Computed values

According to GGA-PBEsol, C$_{4}$GeLi$_{4}$ [P2$_{1}$/m, #11] has a magnetic moment per formula unit of 0.00 μB.

At the r²SCAN level, AsBaRh$_{2}$Si [Cmcm, #63] shows a net moment of 0.00 μB per formula unit.

At the HSEsol level, RaSrI4 [Pmn21] shows a total magnetic moment of 0.00 μB/formula unit.

At the r2SCAN+rVV10 level, Mn$_{2}$S$_{5}$SiZn [P2$_{1}$/c, #14] shows a total magnetic moment per formula unit of 0.00 μB.

According to GGA-PBE, L12 Ni$_{3}$Si has a total magnetic moment per formula unit of 0.00 μB.

According to r²SCAN, KNa(IO3)2 [R3] has a net moment of 0.00 μB per formula unit.

According to HSE06, Ag3AuSe2 [Cmme] has a magnetic moment of 0.00 μB per formula unit.

At the r2SCAN+D4 level, Br$_{3}$ClSe$_{2}$ [R3, #146] shows a net moment of 0.00 μB per formula unit.

At the r2SCAN+rVV10 level, FeO$_{6}$Pb$_{2}$Sn [R3, #146] (remark: another spin order may be lower) shows a net magnetic moment of 4.0 μB per formula unit.

At the r²SCAN level, BaN$_{6}$Sr$_{4}$TiZn$_{2}$ [P4/nmm, #129] shows a net moment per formula unit of 0.00 μB.

According to r2SCAN+rVV10, CsAsS3 [C2/m] has a net moment of 0.00 μB per formula unit.

At the r²SCAN level, B$_{4}$LaMgNi$_{4}$ [C2, #5] shows a total spin moment per formula unit of 0.00 μB.

According to r²SCAN, BiLiSn [F$\bar{4}$3m, #216] has a net magnetic moment per formula unit of 0.00 μB.

At the r²SCAN level, Bi$_{2}$Ti [Fddd, #70] shows a total magnetic moment of 0.00 μB/formula unit.

According to rMS-RPBEl, Al$_{5}$CoCu$_{2}$NiRu [Amm2, #38] has a magnetic moment per formula unit of 0.42 μB.

According to r²SCAN, Ge$_{4}$Ni$_{3}$Rh [Pm, #6] has a magnetic moment per formula unit of 0.00 μB.